{"compound": "amorphous Si62Al38 oxide", "method": "r2SCAN+rVV10", "remark": "a learned potential made the glass; this method failed its lab check; its conductivities tend to be low", "Allen-Feldman thermal conductivity at 300 K [W/(m K)]": 0.911, "thermal diffusivity at 300 K [mm²/s]": 0.517}
{"compound": "Hf0.5Nb0.37Ta0.13Ox glass", "method": "r2SCAN+rVV10", "remark": "a learned potential made the glass; this method failed its lab check; its conductivities tend to be low", "Allen-Feldman thermal conductivity at 300 K [W/(m K)]": 0.706, "thermal diffusivity at 300 K [mm²/s]": 0.313}